First-principles data

With r2SCAN with HSE06 band edges, we obtain for a Bi self-interstitial (Bi_{i}) in rhombohedral BiAlO3 in R3c, #161 (remark: further charges may be stable) a transition level above valence band (+3/+1) of 3.10 eV, a transition level below conduction band (+3/+1) of 1.04 eV, a transition level above valence band (+1/-1) of 3.51 eV and a transition level below conduction band (+1/-1) of 0.63 eV. With r2SCAN with HSE06 band edges, we obtain for O vacancy in KPa(AsO4)2 in P-3m1 (site 2d at 1/3 2/3 0.01) (remark: further charges may be stable; The perfect crystal gains by a distortion that a defect or a carrier set off in another calculation, so it is probably unstable at 0 K, and these numbers are for the undistorted form; Its formation energy is below zero at every Fermi level, so either the crystal takes up this defect in bulk, or a competing phase that would limit it isn't listed) a transition level above valence band (+2/+1) of 1.03 eV, a transition level below conduction band (+2/+1) of 3.45 eV, a transition level above valence band (+1/0) of 1.07 eV and a transition level below conduction band (+1/0) of 3.41 eV. Calculations on As on the S site (AsS) in ScAsS3 in Pnma, #62 (4c position, (x, y, z) = (0.3, 0.25, 0.21)) with DD-RSH-CAM yield a transition level above valence band (+1/0) of 0.92 eV, a transition level below conduction band (+1/0) of 0.89 eV, a transition level above valence band (0/-1) of 1.21 eV and a transition level below conduction band (0/-1) of 0.60 eV. With HSE06, we obtain for N incorporated on the O sublattice (NO) in orthorhombic lanthanum gallate in Pnma, #62 (Wyckoff position 8d at (0.23, 0.54, 0.73)) a transition level above valence band (0/-1) of 1.98 eV and a transition level below conduction band (0/-1) of 3.44 eV. With r2SCAN with HSE06 band edges, we obtain for C incorporated on the O sublattice (CO) in barium disilicate (BaSi2O5) in C2/c, #15 (site (0.24, 0.44, 0.78), multiplicity 8, Wyckoff letter f) a transition level above valence band (+2/+1) of 1.51 eV, a transition level below conduction band (+2/+1) of 5.06 eV, a transition level above valence band (+1/0) of 3.27 eV, a transition level below conduction band (+1/0) of 3.31 eV, a transition level above valence band (0/-1) of 3.73 eV and a transition level below conduction band (0/-1) of 2.85 eV. Calculations on the complex formed by N incorporated on the O sublattice and a H interstitial defect (N_{O}–H_{i}) in anatase titanium dioxide in I41/amd, #141 with HSE06 (remark: the host may rearrange around N_O–H_i(+8); N_O–H_i(+8) may not be converged; N_O–H_i(+6) may not be converged) yield a transition level above valence band (+8/+6) of 1.29 eV and a transition level below conduction band (+8/+6) of 2.36 eV. With r2SCAN+rVV10 with HSE06 band edges, we obtain for S incorporated on the N sublattice (SN) in α-titanium nitride iodide in Pmmn, #59 (remark: further charges may be stable) a transition level above valence band (+1/0) of 0.54 eV and a transition level below conduction band (+1/0) of 0.01 eV. Calculations on Pb-site Tm in rock-salt lead telluride with r2SCAN+rVV10 with HSE06 band edges (remark: further charges may be stable; 4f levels left out) yield a transition level above valence band (+1/0) of 1.15 eV and a transition level below conduction band (+1/0) of 0.00 eV. Calculations on a H interstitial defect (H_{i}) in Hf2(CN2)N2 in P-3m1, #164 with r2SCAN with HSE06 band edges yield a transition level above valence band (+1/-1) of 2.12 eV and a transition level below conduction band (+1/-1) of 1.42 eV. With DD-RSH-CAM, we obtain for F incorporated on the Se sublattice (FSe) in Ge4Se9 in Pca21, #29 (4a (0.15, 0.34, 0.48)) a transition level above valence band (+1/0) of 1.46 eV, a transition level below conduction band (+1/0) of 1.57 eV, a transition level above valence band (0/-1) of 1.59 eV and a transition level below conduction band (0/-1) of 1.44 eV. Calculations on Mg on Al's site in Al2Sn(BO3)2F2 in I41/amd with HSE06 (remark: further charges may be stable) yield a transition level above valence band (0/-1) of 0.62 eV and a transition level below conduction band (0/-1) of 4.71 eV. With DD-RSH-CAM, we obtain for a H interstitial defect (H_{i}) in matlockite-type strontium fluorochloride a transition level above valence band (+1/-1) of 5.91 eV and a transition level below conduction band (+1/-1) of 3.50 eV. With HSE06, we obtain for N incorporated on the O sublattice (NO) in NaTa3O8 in Ibam, #72 (16k site at (0.19, 0.36, 0.3)) (remark: further charges may be stable) a transition level above valence band (+3/-1) of 1.92 eV and a transition level below conduction band (+3/-1) of 2.32 eV. With r2SCAN+rVV10 with HSE06 band edges, we obtain for a Ba monovacancy (VBa) in Ba2GaGeN in P21/m, #11 (at (0.19, 0.25, 0.38) on a 2e lattice site) a transition level above valence band (0/-1) of 0.01 eV, a transition level below conduction band (0/-1) of 0.38 eV, a transition level above valence band (-1/-2) of 0.02 eV and a transition level below conduction band (-1/-2) of 0.36 eV. With r2SCAN with HSE06 band edges, we obtain for N on O's site in Mg3Al14O24 in Cm (site 2a at 0.92 0 0.3) a transition level above valence band (0/-1) of 1.73 eV and a transition level below conduction band (0/-1) of 4.71 eV. With HSE06, we obtain for the complex formed by O incorporated on the As sublattice and an As monovacancy (OAs–VAs) in B3 aluminum arsenide (remark: the host may rearrange around O_As–v_As(+1); the host may rearrange around O_As–v_As(0); O_As–v_As can rearrange into a lower defect) a transition level above valence band (+1/0) of 0.84 eV and a transition level below conduction band (+1/0) of 1.25 eV.